DFT results

Task: estimate the r2SCAN result for Sr4Zn3Ga (#25).
Answer: total spin moment 0.73 μB per formula unit

Task: estimate the r2SCAN result for LiMg3Mn2H12 (#166) (remark: the magnetic order is undecided).
Answer: net moment 2.00 μB per formula unit

Task: estimate the r2SCAN+U+rVV10 result for KPbMnBr6 (#163).
Answer: total magnetic moment 4.00 μB per formula unit

Q: What does r2SCAN give for Co3ZnGe4 (#166)?
A: The total spin moment is 0.00 μB/formula unit.

Q: What does HSE06 give for TaNb3O6 (#148)?
A: The magnetic moment per formula unit is 0.00 μB.

Q: What does PBEsol give for Rh8FeCo (#65) (remark: another spin order may be lower)?
A: The net magnetic moment is 4.28 μB/formula unit.

Task: estimate the HSE06 result for Gd2Sn2O7 (Fd-3m).
Answer: total spin moment 0.00 μB per formula unit

Task: estimate the r2SCAN result for NaBiNi2O6 (#149).
Answer: magnetic moment per formula unit 0.00 μB

Task: estimate the PBE result for V3Pd2H3 (#139).
Answer: magnetic moment 0.00 μB/formula unit

Task: estimate the LDA result for Zr3Fe (#123) (remark: another spin order may be lower).
Answer: net magnetic moment 0.62 μB/formula unit

Task: estimate the r2SCAN result for YWO4 (#65).
Answer: net magnetic moment 0.00 μB per formula unit

Task: estimate the r2SCAN result for Ba2LaRuS6 (#225) (remark: not the ground state).
Answer: total magnetic moment 3.00 μB per formula unit